DFT results

## LuNaS<sub>2</sub> (R-3m, No. 166)
MS2 results
formation energy per atom: -2.0 eV atom⁻¹

## NiSrP (P6<sub>3</sub>/mmc, No. 194)
r²SCAN results
L*: 77
CIE a*: -10
b* (CIELAB color): 19
CIELAB chroma C*: 22